First-principles data

* ScCrPd14 (P4/mmm): r2SCAN meta-GGA unit cell volume (16 atoms) 241.0 Å³